amorphous C:H (86 at.% C and 14 at.% H, density 2.292 g/cm³) | r²SCAN+rVV10 (remark: a learned potential made the glass) | vibrational specific heat (harmonic, T = 100 K): 0.129 J/g·K | vibrational specific heat (harmonic, T = 150 K): 0.277 J/g·K | vibrational specific heat (harmonic, T = 200 K): 0.446 J/g·K | vibrational specific heat (harmonic, T = 250 K): 0.623 J/g·K | vibrational specific heat (harmonic, T = 300 K): 0.796 J/g·K | vibrational specific heat (harmonic, T = 400 K): 1.11 J/g·K